DFT results

We ran DFT-r2SCAN on the (11-20) surface of Hf3Ti3NiSb2 (P-62m) (ending in Ti over 2 Hf) and found that its vacuum work function is 3.7 eV.

We ran DFT-r2SCAN on the InSn4Te2(0001) surface (#166) and found that its vacuum work function is 5.2 eV.

We ran r²SCAN+rVV10 on the (110) surface of La4SiAs2 (I-42d) (ending in Si over LaAs) and found that its vacuum work function is 3.5 eV.

When the CaNi4Si2(101) surface (#140) (10.1 Å thick film) is calculated with DFT-r2SCAN (remark: doubtful: the cells may differ in a second way, such as a distortion that only some of them made, so their differences needn't come from the stated change), the vacuum work function is 3.6 eV.

We ran DFT-HSE06 on the Ti4TaRu5(110) surface (#123) (8.7 Å thick film) and found that its vacuum work function is 4.7 eV.

We ran DFT-r2SCAN on the LaAg8Al4(100) surface (#139) (terminated by half a layer of Ag, with Ag and 4 Al beneath) and found that its vacuum work function is 4.5 eV.

When a (100) film of HfGe2BiO8 (about 10 Å thick, with Se for the outermost O) is calculated with HISS (remark: doubtful), the vacuum work function is 6.4 eV.

We ran DFT (LDA) on the (110) surface of NbMnFeAl (F-43m) (6.2 Å film) and found that its vacuum work function is 4.9 eV.